compound; space group; case; theory; remark; result
Cd3PBrI2; Pm; -0.75% [010] uniaxial strain; PBEsol; doubtful; "direction-averaged optical dielectric constant 5.534; n_avg (long-wavelength limit, mean over directions) 2.353"
Mg2B24C; P-4n2; vacancy on the B sublattice (VB), site multiplicity 8, Wyckoff letter i, coordinates 0.08, 0.33, 0.6; r²SCAN with HSE06 band edges; -; emission linewidth at 300 K for hole capture by the -2 charge state 0.37 eV
CoFe3; R-3m; -; PBEsol; -; mean atomic volume 11.0 Å³/atom
tetragonal barium titanate; P4mm; B-on-O substitution (BO), growth environment most conducive to this defect, lattice site 2c (0.5, 0, 0.52); r²SCAN with HSE06 band edges; "further charges may be stable; By its imaginary polar vibration the perfect crystal would distort at 0 K, and these numbers are for the undistorted form"; E_form at the VBM (q = +3) -4.88 eV
Rb2TlTaSe4; I-42m; -; r²SCAN+rVV10; -; calculated minimum vertical band gap in the presence of SOC 2.47 eV
ZrMoP; P-62m; -; r2SCAN; without LO-TO splitting; highest Γ-point phonon frequency 391 cm^-1
Al5N3PAs; R3m; at 10 GPa; r2SCAN; doubtful: the cell's symmetry or starting geometry may have kept it from a lower structure; N(E) within ~0.2 eV of E_F 0.121 states/eV per atom
In3AsSe6; P-1; F-on-Se substitution (FSe), site multiplicity 2, Wyckoff letter i, coordinates 0.26, 0.95, 0.09; r²SCAN+rVV10 with HSE06 band edges; -; "ε(+/−) − E_v 0.98 eV; E_c − ε(+/−) 0.43 eV"
IrCuZn3; C2/m; -; r2SCAN; -; "plasma energy ħω_p 4.88 eV; rms Fermi velocity ⟨v_F²⟩^(1/2) 7.42 ×10⁵ m/s; ρλ 16.6 ×10⁻¹⁶ Ω m²; plasma frequency along the direction where it is lowest 4.11 eV; highest plasma frequency ω_p in any direction 5.48 eV; resistivity–mean free path product along the best axis 13.1 ×10⁻¹⁶ Ω m²"
cesium pyrosulfate; C2/c; -; r²SCAN shifted to the HSE06 gap; -; "long-wavelength index of refraction 1.55; electronic contribution to the dielectric constant 2.39; real part of the complex refractive index at 589 nm 1.56; birefringence in the long-wavelength limit 0.005; Δn(589 nm) 0.005; Abbe number (ν_d) 76"
cubic CdSe(110) deposited on orthorhombic RuSb2(110), coincidence cell 2; -; -; r²SCAN+rVV10 with HSE06 band edges; -; "valence band step from RuSb2 to CdSe -0.750 eV; conduction band step from RuSb2 to CdSe 0.119 eV"
PrPdZn; P-62m; -; r2SCAN; -; "zz component of the Zn electric-field-gradient tensor in its principal axis system 1.62 ×10²¹ V/m²; EFG asymmetry parameter η at the Zn site 0.46; magnitude of C_Q(Zn) 4.78 MHz; highest nuclear quadrupole resonance frequency of zinc 1.38 MHz"